HSE06 run on Ag₄Pb [R3̄m] finished: volume of the unit cell (hexagonal axes) = 308.3 Å³, number of formula units Z = 3
r²SCAN+rVV10 run on SrSe₃ [Aea2] finished: volume of the unit cell = 453.1 Å³, number of formula units Z = 4
MACE-MPA-0 (machine-learned potential) run on NaCa₂Nb₃O₁₀ [P4/mmm] finished: volume of the unit cell = 234.7 Å³, number of formula units Z = 1
r2SCAN run on TiPd₃ [I4/mmm] finished: volume of the unit cell = 118.7 Å³, number of atoms in the cell = 8
PBEsol run on MgTiRhIr [F4̄3m] finished: volume of the unit cell (Z = 4) = 229.4 Å³
PBEsol run on KInS [Cmcm] finished: volume of the unit cell (12 atoms) = 336.6 Å³, volume per atom = 28.05 Å³
r²SCAN+rVV10 run on IrAsS [Pmn2₁] finished: volume of the unit cell (Z = 2) = 100.6 Å³
PET-MAD-S 1.6 (machine-learned potential) run on CSi₂ [Cm] finished: volume of the unit cell (Z = 8) = 309.2 Å³, volume per atom = 12.88 Å³